First-principles data

Be2AlRh3 [P-3m1] / DFT-LDA / DOS near E_F (about ±0.4 eV) 0.380 states/eV per atom / ΔH_mix relative to BeRh (Pm-3m) and AlRh (Pm-3m) -3.699 meV/atom